When Zn<sub>2</sub>InPN<sub>4</sub> in Pmn2<sub>1</sub> is calculated with r²SCAN, the average sound velocity v<sub>m</sub> is 4.28 km/s, the max. P-wave velocity V<sub>P</sub> over all directions is 7.69 km/s, the slowest speed of sound in any crystal direction is 3.42 km/s, the acoustic impedance Z (polycrystal) is 42.3 MRayl and the amorphous limit of the lattice thermal conductivity at 300 K from the Cahill model is 1.29 W/(m·K).